DFT results

[MACE-MPA-0 (machine-learned potential)] Ag₂PbSnO₄ (P-6m2): formation energy = -0.8 eV/atom
[r2SCAN+rVV10] ordered SnZn₀.₅Cd₀.₅Te₂ (P3m1), (1+1) SL (remark: doubtful: two programs disagree under rev-vdW-DF2): unit-cell edge length c = 17.08 Å
[HSE06 hybrid DFT] CaSeO4 (I41/a): mean atomic volume = 13 Å3/atom
[r2SCAN+U] Al₂PuAmO₆ (I-42m): mean Bader atomic volume of aluminum = 3.0 Å3, mean Bader atomic volume of plutonium = 16.3 Å3, mean Bader atomic volume of americium = 16.1 Å3, mean Bader atomic volume of oxygen = 11.2 Å3
[G0W0+BSE] C₄H₁₆Cl₆N₂Pt (Immm): energy of the first bright exciton = 4.086 eV
[vdW-DF-C09] Ti₃WAl₂ (P4/mmm): mean atomic volume = 16 Å3/atom
[EAM (force field)] TiCuPtAl (F-43m) (remark: without LO-TO splitting): highest Γ-point phonon frequency = 235 cm^-1
[r2SCAN+U] Mg₆CoMnO₈ (P4/mmm), for T = 600 K: cubic anharmonicity of the forces at classical thermal amplitudes as a percentage of the harmonic term = 20, Γ_4ph as a percentage of Γ_total for heat-carrying phonons = 11
[DFT (PBEsol)] Ti4C3O (Cmmm): mean atomic volume = 10 Å3/atom
[DFT (PBEsol)] Au₃AsTe₄ (I-42m), +2.25% biaxial strain in (001), no Poisson relaxation: lowest zone-center optical phonon frequency (negative if imaginary) = 30.73 cm^-1
[r2SCAN meta-GGA] La₂ThS₅ (Pnma): mean phonon frequency ⟨ω⟩ for La atoms = 106 cm^-1, mean phonon frequency ⟨ω⟩ for Th atoms = 103 cm^-1, mean phonon frequency ⟨ω⟩ for S atoms = 219 cm^-1
[r2SCAN meta-GGA] V₁₀Ga₆N (P-31m): worst-axis resistivity scaling figure of merit ρ0 × λ = 48.0 ×10⁻¹⁶ Ω m², charge-current spin polarization Pj = -4 %